Calculated properties

[hybrid DFT (HSE06)] CuAu-ordered Ga2AsP, vacancy on the P sublattice (remark: further charges may be stable): transition level above valence band (+3/+1) = 0.15 eV, transition level below conduction band (+3/+1) = 1.75 eV, transition level above valence band (+1/-1) = 1.03 eV, transition level below conduction band (+1/-1) = 0.87 eV, transition level above valence band (-1/-3) = 1.82 eV, transition level below conduction band (-1/-3) = 0.07 eV
[DD-RSH-CAM] CdZn2Te3 in #9, antisite Te on the Cd sublattice: transition level above valence band (+2/+1) = 0.24 eV, transition level below conduction band (+2/+1) = 2.21 eV, transition level above valence band (+1/0) = 0.67 eV, transition level below conduction band (+1/0) = 1.79 eV, transition level above valence band (0/-1) = 1.64 eV, transition level below conduction band (0/-1) = 0.82 eV
[DD-RSH-CAM] rutile tin dioxide, substitutional K impurity at the Sn site: transition level above valence band (-1/-2) = 2.54 eV, transition level below conduction band (-1/-2) = 1.61 eV, transition level above valence band (-2/-3) = 2.98 eV, transition level below conduction band (-2/-3) = 1.16 eV
[r²SCAN with HSE06 band edges] orthorhombic calcium stannate, substitutional Al impurity at the Sn site: transition level above valence band (0/-1) = 1.32 eV, transition level below conduction band (0/-1) = 2.86 eV
[r²SCAN with HSE06 band edges] lithium orthoantimonate in #13, interstitial Sb (remark: further charges may be stable): transition level above valence band (+5/+3) = 2.10 eV, transition level below conduction band (+5/+3) = 3.05 eV
[r²SCAN with HSE06 band edges] Zn2Ge2As3P in #5, substitutional Al impurity at the Zn site (remark: further charges may be stable): transition level above valence band (+1/0) = 1.34 eV, transition level below conduction band (+1/0) = 0.01 eV
[PBE0] aluminum nitride, substitutional C impurity at the N site (remark: C_N(+5) may not be converged; C_N(+4) may not be converged): transition level above valence band (+5/+4) = 0.48 eV
[DFT (r2SCAN)] monoclinic hafnia, substitutional C impurity at the O site neighboring a substitutional Nb impurity at the Hf site (remark: C_O–Nb_Hf(+5) may not be converged): transition level above valence band (+5/+4) = 1.32 eV
[DD-RSH-CAM] Li3BN2 in P21/c, interstitial H: transition level above valence band (+1/-1) = 3.54 eV, transition level below conduction band (+1/-1) = 2.38 eV
[r²SCAN with HSE06 band edges] TiSnO4 in #109, substitutional N impurity at the O site, site 8b at 0 0.2 0.24: transition level above valence band (0/-1) = 1.61 eV, transition level below conduction band (0/-1) = 1.82 eV
[r²SCAN with HSE06 band edges] chalcopyrite AgAlS2 in I-42d, S on Al's site: transition level above valence band (0/-1) = 1.43 eV, transition level below conduction band (0/-1) = 1.72 eV
[r²SCAN with HSE06 band edges] InAlN2 in #26, vacancy on the Al sublattice: transition level above valence band (+3/+1) = 0.82 eV, transition level below conduction band (+3/+1) = 1.68 eV, transition level above valence band (-1/-2) = 1.89 eV, transition level below conduction band (-1/-2) = 0.62 eV, transition level above valence band (-2/-3) = 2.27 eV, transition level below conduction band (-2/-3) = 0.24 eV
[hybrid DFT (HSE06)] KAuS5 in #72, H at an interstitial site: transition level above valence band (+1/0) = 1.01 eV, transition level below conduction band (+1/0) = 1.61 eV, transition level above valence band (0/-1) = 1.34 eV, transition level below conduction band (0/-1) = 1.27 eV
[DFT (r2SCAN)] 4H-silicon carbide in #186, substitutional Cl impurity at the C site neighboring interstitial C (remark: Cl_C–C_i(0) has rearranged away from the named sites; Cl_C–C_i(-1) has rearranged away from the named sites): transition level above valence band (0/-1) = 2.48 eV
[r²SCAN with HSE06 band edges] chalcopyrite-type zinc silicon phosphide, interstitial P: transition level above valence band (+2/+1) = 0.16 eV, transition level below conduction band (+2/+1) = 1.83 eV, transition level above valence band (+1/0) = 0.95 eV, transition level below conduction band (+1/0) = 1.04 eV, transition level above valence band (0/-1) = 1.35 eV, transition level below conduction band (0/-1) = 0.64 eV
[hybrid DFT (HSE06)] CdSc2Se4 in Fd-3m, interstitial H: transition level above valence band (+1/0) = 1.34 eV, transition level below conduction band (+1/0) = 0.01 eV
[hybrid DFT (HSE06)] β-tin monosulfide in #63, substitutional Li impurity at the Sn site (remark: By its imaginary polar vibration the perfect crystal would distort at 0 K, and these numbers are for the undistorted form): transition level above valence band (0/-1) = 0.00 eV, transition level below conduction band (0/-1) = 0.56 eV
[DFT (r2SCAN)] α-quartz silica, substitutional Ga impurity at the Si site neighboring a substitutional N impurity at the O site (remark: the host may rearrange around Ga_Si–N_O(+3); Ga_Si–N_O(+3) may not be converged): transition level above valence band (+3/+1) = 0.08 eV
[hybrid DFT (HSE06)] Pr2(HPO3)3·H2O in #14, substitutional Mg impurity at the Pr site, site 4e at 0.32 0.08 0.27 (remark: further charges may be stable; 4f levels left out): transition level above valence band (0/-1) = 0.91 eV, transition level below conduction band (0/-1) = 6.51 eV
[r²SCAN with HSE06 band edges] K2NiF4-type Ca2SiO4 in I4/mmm, Li on Ca's site (remark: further charges may be stable): transition level above valence band (0/-1) = 0.93 eV, transition level below conduction band (0/-1) = 5.20 eV
[hybrid DFT (HSE06)] beta-silicon nitride, antisite N on the Si sublattice: transition level above valence band (+1/0) = 1.17 eV, transition level below conduction band (+1/0) = 4.60 eV, transition level above valence band (0/-1) = 2.35 eV, transition level below conduction band (0/-1) = 3.42 eV, transition level above valence band (-1/-2) = 3.02 eV, transition level below conduction band (-1/-2) = 2.75 eV
[hybrid DFT (HSE06)] zirconium triselenide in #11, substitutional Cl impurity at the Se site, site 2e at 0.74 0.25 0.45 (remark: further charges may be stable): transition level above valence band (+1/0) = 1.00 eV, transition level below conduction band (+1/0) = 0.04 eV
[DD-RSH-CAM] In3AlSb4 in #121, substitutional Mg impurity at the Al site: transition level above valence band (0/-1) = 0.02 eV, transition level below conduction band (0/-1) = 0.89 eV
[DD-RSH-CAM] chernovite-(Y) (yttrium arsenate), vacancy on the O sublattice (remark: further charges may be stable): transition level above valence band (+2/0) = 3.36 eV, transition level below conduction band (+2/0) = 4.79 eV
[PBE0] beta-gallium(III) oxide in #12, substitutional S impurity at the O site neighboring H at an interstitial site: transition level above valence band (+3/+1) = 1.67 eV
[r²SCAN+rVV10 with HSE06 band edges] Cd2SnSiAs4 in I-4, O on As's site (remark: further charges may be stable): transition level above valence band (+1/-1) = 0.46 eV, transition level below conduction band (+1/-1) = 0.46 eV
[r²SCAN with HSE06 band edges] gallium vanadate in #12, H at an interstitial site: transition level above valence band (+1/0) = 2.65 eV, transition level below conduction band (+1/0) = 1.06 eV
[hybrid DFT (HSE06)] Cd3Se2S in #9, antisite S on the Cd sublattice, site 4a at 0.02 0.42 0.01: transition level above valence band (-1/-2) = 1.65 eV, transition level below conduction band (-1/-2) = 0.04 eV
[DD-RSH-CAM] Cu6SnWSe8 in #216, substitutional Gd impurity at the Cu site (remark: further charges may be stable; 4f levels left out): transition level above valence band (+2/+1) = 0.43 eV, transition level below conduction band (+2/+1) = 1.03 eV, transition level above valence band (+1/0) = 0.98 eV, transition level below conduction band (+1/0) = 0.47 eV
[DD-RSH-CAM] orthorhombic antiperovskite Sr3SiO, substitutional Li impurity at the Sr site, site 8d at 0.22 0.03 0.72: transition level above valence band (0/-1) = 0.00 eV, transition level below conduction band (0/-1) = 0.65 eV
[hybrid DFT (HSE06)] chalcopyrite cadmium germanium arsenide in #122, substitutional Pm impurity at the Cd site (remark: 4f levels left out): transition level above valence band (+1/0) = 0.52 eV, transition level below conduction band (+1/0) = 0.00 eV
[r²SCAN+rVV10 with HSE06 band edges] Ag2Al2Te3S in #5, vacancy on the Ag sublattice: transition level above valence band (0/-1) = 0.07 eV, transition level below conduction band (0/-1) = 2.09 eV